Within GGA-PBEsol, SrSiTeO6 [P-6c2] (cell parameters taken from BaSiTeO6) is found to have a static k value of 11.1.
SrCu2O2 [I4_1/amd] was studied in GGA-PBEsol, where its static k value equals 14.5.
Ag5VO4F2 [Amm2] was studied in r²SCAN, where its static k value equals 11.9.
ScAlCTe [P41] was studied in r²SCAN, where its static k value equals 16.7.
Within r²SCAN, Ba4Si3GeO12 [P1] is found to have a static k value of 13.8.
Sr2AsI [R-3m] was studied in r²SCAN, where its static k value equals 10.7.
α-KNO3 [Pnma] was studied in DFT-LDA, where its static k value equals 4.2. In the lab, it shows a static permittivity of 5 (293 K).
Within r²SCAN+U and HSE06, Co3Sb4O6F6 [R3] is found to have a static k value of 11.3.
Within r²SCAN+U and HSE06, BaMo2O2(P2O7)2 [P2_1/c] is found to have a static k value of 10.0.
Within r²SCAN, Sr2InAlO5 [Cmc21] is found to have a static k value of 11.2.
Al2BiSb [I-42d] was studied in r²SCAN and r²SCAN+rVV10, where its static k value equals 13.4.
koettigite (Zn3(AsO4)2·8H2O) was studied in r²SCAN and r²SCAN+rVV10, where its static k value equals 6.7.
Within r²SCAN+U and HSE06, CaMnF6 [R-3] is found to have a static k value of 5.4.
Within r²SCAN, AgAsO4 [C2/c] is found to have a static k value of 7.3.
PtSnS [Pca2_1] was studied in r²SCAN, where its static k value equals 23.3.
Within r²SCAN, K4PbO4 [P-1] is found to have a static k value of 7.7.